r2SCAN run on V3Rh6Ga (space group P21/m) finished: volume = 14 Å³ per atom
PBEsol run on Cu1 Ga1 Ir1 Ti1 (space group F-43m, No. 216) finished: elastic constant C44 = 90.79 GPa, Drude plasma energy (mean over directions) = 3.905 eV, resistivity times mean free path, ρλ (mean over directions) = 10.47 10⁻¹⁶ Ω m², Poisson's ratio (Hill average) = 0.419
r2SCAN+rVV10 run on SrSn(001) deposited on hexagonal Si3N4(10-10) finished: shortest distance across = 2.12 Å, interface dipole = -1.79 eV
r2SCAN run on Ba3 Np1 O9 Zr2 (space group P-3m1, No. 164) finished: electron density of states mass = 16 m_e, effective density of conduction states at 300 K = 1.6e+21 per cm³, distance to the next conduction band of its spin = 0.09 eV, hole mass = 17 m_e, hole density of states mass = 15 m_e, effective density of valence states at 300 K = 1.4e+21 per cm³
r2SCAN run on Al3 Cr1 Fe4 (space group P4/mmm, No. 123) finished: log moment slope with log volume = 1.50, hydrostatic bulk modulus = 138 GPa
HSE06 run on HgInPSe (space group R3m) finished: computed least direct gap = 0.60 eV, computed band gap with spin-orbit coupling = 0.50 eV
r2SCAN run on Cr1 Fe6 Mn2 (space group C2/m, No. 12) finished: resistivity times mean free path along worst axis = 18.5 ×10⁻¹⁶ Ω m², spin polarisation of current = 53 %
HSE06 run on MgHfPd2 (space group Cmmm) finished: volume = 18 Å³ per atom
r2SCAN+rVV10 run on Ni2 Te2 Y5 (space group Cmcm, No. 63) finished: interband ε2 (3 eV) = 9.1, interband ε2 (5 eV) = 7.8
r2SCAN + SOC run on Cu1 Pt2 S4 (space group P2/m, No. 10) (remark: The undoped crystal's own electrons and holes change the coefficient by 10 μV/K or more up to 10¹⁹ per cm³ at 600 K and up to 10²⁰ at 900 K, and the second set's often at heavier doping and lower temperature too. Those values, of which some even have their sign reversed, hang on the gap, and on giving electrons and holes the same relaxation time. r2SCAN usually makes a gap too narrow. HSE06 gives these bands a gap of 0.98 eV) finished: undoped Seebeck coefficient (best conducting, 300 K) = 6 μV/K, undoped Seebeck coefficient (best conducting, 600 K) = 113 μV/K, undoped Seebeck coefficient (best conducting, 900 K) = 127 μV/K, undoped Seebeck coefficient (second, 300 K) = -531 μV/K, undoped Seebeck coefficient (second, 600 K) = -362 μV/K, undoped Seebeck coefficient (second, 900 K) = -303 μV/K
r2SCAN+U run on B1 Co1 F5 (space group C2/c, No. 15) finished: log moment slope with log volume = 0.01, hydrostatic bulk modulus = 23.7 GPa
r2SCAN+rVV10 run on C22H18CoN2O10 (space group P-1, No. 2) finished: elastic constant (C44) = 46.0 GPa, elastic constant (C55) = 8.6 GPa, elastic constant (C66) = 8.1 GPa, elastic constant (C14) = -0.1 GPa, elastic constant (C15) = 0.6 GPa, elastic constant (C16) = 1.1 GPa